Computed values

With r2SCAN, we obtain for TiPN3 (space group P-1) an elastic constant (C11) of 560 GPa, an elastic constant (C12) of 113 GPa, an elastic constant (C13) of 138 GPa, an elastic constant (C22) of 507 GPa, an elastic constant (C23) of 108 GPa and an elastic constant (C33) of 362 GPa. Calculations on NbPd6Cu (space group P4/mmm) with r2SCAN yield an elastic constant (C11) of 241 GPa, an elastic constant (C12) of 166 GPa, an elastic constant (C13) of 164 GPa, an elastic constant (C33) of 236 GPa, an elastic constant (C44) of 102 GPa and an elastic constant (C66) of 99.0 GPa. With r2SCAN, we obtain for GeO2 (space group Ima2, no. 46) an elastic constant (C11) of 110 GPa, an elastic constant (C12) of 48.3 GPa, an elastic constant (C13) of 15.0 GPa, an elastic constant (C22) of 37.7 GPa, an elastic constant (C23) of 5.0 GPa and an elastic constant (C33) of 43.7 GPa. With r2SCAN, we obtain for Sc8SiSe4S3 (space group R-3m, no. 166) an elastic constant (C11) of 162 GPa, an elastic constant (C12) of 49.8 GPa, an elastic constant (C13) of 61.5 GPa, an elastic constant (C33) of 152 GPa, an elastic constant (C44) of 72.4 GPa and an elastic constant (C14) of -22.8 GPa.